Simulation summary

Zr3MnGa3Ge2 (P-62m) / r²SCAN / electrons per atom (filled shells, Zr 4d) 3.1 / band centre from the Fermi level (filled shells, Zr 4d) -2.58 eV / electrons per atom (filled shells, Mn 3d) 5.9 / band centre from the Fermi level (filled shells, Mn 3d) -1.87 eV / electrons per atom (filled shells, Ga 4s) 1.0 / band centre from the Fermi level (filled shells, Ga 4s) -7.47 eV